DFT results

AgVP2O7 (P21/c), (100) surface, ending in O over O and P | r2SCAN+U | empty surface states below conduction bottom: 0.18 eV | tensile surface stress averaged over directions: 0.8 N/m
AgCdAlTe3 (Cm), (010) surface, ending in AgCdAlTe3 over AgCdAlTe3 | r2SCAN+rVV10 | surface energy: 0.37 J/m²